| Formula | Symmetry | Method | Result |
|---|---|---|---|
| Ti2I3Br3 | Amm2 | r²SCAN+D3(BJ) | unit cell volume 514.8 Å³; number of atoms in the cell 16 |
| monoclinic HfSnO4 | #13 | SevenNet-l3i5+D3(BJ) (machine-learned potential) | unit cell volume 168.0 Å³; number of formula units Z 2 |